Simulation summary

Fe9Al2Zn (P-3m1) | r2SCAN+rVV10 | average volume per atom 12.0 Å³/atom
glassy Ge₄₆Se₄₀S₁₄ | r2SCAN+rVV10 (remark: a learned potential made the glass) | density 4.382 g/cc | modulus of elasticity in tension 28.037 GPa | CN_avg 2.900 | bond length averaged over all bonds 2.441 Å | ΔE_f -0.158 eV per atom
GdZnIn (P6₃/mmc, no. 194), (101̄2) surface plane, ZnIn-terminated, with 2 Gd beneath | r²SCAN | on-site magnetic moment μ of the outermost Gd atoms 7.21 Bohr magnetons
Lu₃ScO₆ (R3̄, no. 148) | HSE06 | calculated electronic band gap 5.95 eV
ZnTlInSnP₄ (I4̄, no. 82) | MACE-MPA-0 (machine-learned potential) | VRH shear modulus G 25.37 GPa | E_Hill 67.45 GPa | max. Γ phonon freq. (computed cell) 322.1 cm^-1 | energy of mixing ΔE_mix (reference states: ZnIn₂SnP₄ and ZnTl₂SnP₄, both in space group I4̄2m) -3.957 meV per atom | Hill-averaged Poisson ratio 0.330 | longitudinal wave velocity of the polycrystalline aggregate 4.397 km/s
NaNbTe₂ (P6̄m2, no. 187) | MACE-MPA-0 (machine-learned potential) | minimum optical phonon frequency ω_min at the Γ point (imaginary modes negative) 96.85 cm^-1
Ti₄RhCu (Cmmm, no. 65) | r²SCAN | occupation n_3d per Ti atom 2.9 | Ti 3d-band center vs. E_F (occupied states) -1.57 eV | occupation n_4d per Rh atom 8.4 | Rh 4d-band center vs. E_F (occupied states) -3.43 eV | occupation n_3d per Cu atom 9.7 | Cu 3d-band center vs. E_F (occupied states) -3.63 eV
Mg₂GaVO₆ (R3, no. 146) | HSE06 | calculated electronic band gap 3.64 eV